Simulation summary

Ni$_{13}$Tm$_6$Zn$_3$ (R$\bar{3}$m, #166) by r2SCAN => volume of the conventional unit cell (hexagonal axes, Z = 3) 1001 Å³, volume per atom 15.17 Å³
Ba$_2$Ca$_4$O$_8$Ti (I4/mmm, #139) by PBEsol => volume of the conventional unit cell 483.2 Å³, number of formula units Z 2
RhSi (Pnma) by PBEsol => volume of the conventional unit cell 108.0 Å³, number of atoms in the cell 8
Li2CuCdF6 (C2/c) by r²SCAN+U => volume of the conventional unit cell 480.4 Å³, number of atoms in the cell 40
Au$_3$Cu$_3$P$_2$S$_8$ (P1, #1) by PBEsol => volume of the conventional unit cell 302.1 Å³, number of atoms in the cell 16
BrCsI$_2$Pb (Pmmm, #47) by r2SCAN => volume of the conventional unit cell 230.0 Å³, number of formula units Z 1
Ca$_3$OSi (Pm$\bar{3}$m, #221) by HSE06 => volume of the conventional unit cell 104.0 Å³, number of formula units Z 1
CuRu$_2$Y$_6$ (Immm, #71) by r2SCAN => volume of the conventional unit cell (Z = 4) 900.4 Å³, volume per atom 25.01 Å³
Br$_2$LaS$_2$Sb (P2$_1$/c, #14) by r²SCAN+D3 => volume of the conventional unit cell (Z = 8) 1358 Å³
Ge2InScTe5 (P-3m1) by LDA => volume of the conventional unit cell (18 atoms) 495.6 Å³, volume per atom 27.53 Å³
Cs$_2$FeO$_5$P (Ama2, #40) by r²SCAN+U => volume of the conventional unit cell 735.5 Å³, number of atoms in the cell 36
F$_2$O$_3$SnSr$_2$ (P4/nmm, #129) by SevenNet-l3i5 (machine-learned potential) => volume of the conventional unit cell 253.8 Å³, number of formula units Z 2, volume per atom 15.86 Å³
KS$_2$Sc (P6$_3$/mmc, #194) by HSE06 => volume of the conventional unit cell 184.0 Å³, number of atoms in the cell 8, volume per atom 23.00 Å³
La$_2$S$_4$Zn (Pnma, #62) by r²SCAN+rVV10 => volume of the conventional unit cell 761.9 Å³, number of atoms in the cell 28, volume per atom 27.21 Å³
NiPt2Fe3 (C2/m) by PBE => volume of the conventional unit cell 159.0 Å³, number of formula units Z 2
AlGa$_2$Pd$_2$ (P$\bar{3}$m1, #164) by MACE-MPA-0 (machine-learned potential) => volume of the conventional unit cell (Z = 1) 82.32 Å³, volume per atom 16.46 Å³